We ran AM05 on SrMn7O12 (Im-3) and found that its net magnetic moment μ is 1.34 Bohr magnetons per atom. When neutral interstitial F in NaBiF₆ (R3̄, rhombohedral) (cell size N_atoms = 32) is calculated with DSH, the calculated widest gap in the density of states around EF is 8.325 eV, the calculated energy of the lowest unoccupied state relative to the highest occupied state is 8.325 eV, the net spin magnetization integrated over the cell is 1 μ_B and the highest spin magnetic moment among all atomic sites is 0.693 μ_B. When Tl2InNpS4 (P2/m) is calculated with DFT-HSE06, the calculated bandgap energy is 0.00 eV. When O vacancy in HfTiO4 (P-1) (site 2i at 0.29 0.04 0.38, in the growth that favours it most) is calculated with r²SCAN with HSE06 band edges (remark: further charges may be stable), the energy of formation for net charge +2 with the electron chemical potential at the VBM is -5.47 eV, the energy of formation for net charge +1 with the electron chemical potential at the VBM is -2.03 eV and the energy of formation for net charge 0 with the electron chemical potential at the VBM is 1.67 eV. When substitutional N on the O site in ordered Mg₀.₇₅Zn₀.₂₅O (Pm3̄m, cubic) (Wyckoff 3d, x = 0.5, y = 0, z = 0) is calculated with r²SCAN with HSE06 band edges, the number of unpaired electrons per defect of charge 0 is 1 and the number of unpaired electrons per defect of charge -1 is 0.00. We ran r²SCAN + SOC on pyrite-type CoTe₂ and found that its spin magnetization is 0.17 T. We ran DFT-r2SCAN on Mn₂AlSi (I4/mmm, tetragonal) and found that its net magnetic moment μ is 0.00 Bohr magnetons per atom. When the (100) surface of Gd7HfV7SiO32 (I222) is calculated with DFT-r2SCAN, the surface energy γ is 0.92 J m-2. We ran DFT-r2SCAN on the LaZn₄/4H-SiC(0001̄) contact and found that its interfacial energy per unit area (γ_int) is 1.67 J m-2. We ran DFT-r2SCAN on Ag₄ZrS₄ (I4̄2m, tetragonal) and found that its stiffness coefficient c11 is 88.6 GPa, its stiffness coefficient c12 is 43.1 GPa, its stiffness coefficient c13 is 38.6 GPa, its stiffness coefficient c33 is 44.8 GPa, its stiffness coefficient c44 is 9.5 GPa and its stiffness coefficient c66 is 29.1 GPa. When the (100) surface of cotunnite (PbCl₂) (Pnma, orthorhombic) (Cl termination above Pb and Cl, from the bulk band edges) is calculated with r²SCAN+rVV10, the conduction band minimum below the vacuum level is 3.33 eV. When La₂NiRh₄P₃ (P4̄m2, tetragonal) is calculated with r²SCAN + SOC, the m_orb(Ni) for M ∥ c is 0.046 μ_B and the mL(Ni) with spins along the a direction is 0.067 μ_B. We ran DFT-r2SCAN on BaPtZn₃ (Pm3̄m, cubic) (remark: metallic, and in good metals electrons carry most of the heat) and found that its B/G ratio is 2.46, its longitudinal wave speed cL is 3.83 km s⁻¹, its shear-wave speed cs is 1.97 km s⁻¹, its Debye velocity is 2.20 km s⁻¹, its Debye temperature is 229 K and its minimum lattice thermal conductivity is 0.53 W/(m·K). When Sc15Ru20In4Ga (I4/m) is calculated with DFT-r2SCAN, the formation energy from the elements is -0.48 eV/atom. We ran DFT-r2SCAN on PtCu₅Au₆ (Immm, orthorhombic) and found that its unscreened Drude plasma frequency ħω_p is 6.99 eV, its smallest principal Drude plasma energy ħω_p is 6.85 eV, its −ε′/ε″ (633 nm) is 0.83, its solar absorptance at zero transmittance is 27 %, its T_vis of a 10 nm film is 35 % and its width of the photon-energy range with hyperbolic dispersion is 0.00 eV. We ran rVV10 on HfTi2S2Se4 (P3m1) and found that its softest optical mode frequency at q = 0 (negative if unstable) is 21.34 1/cm.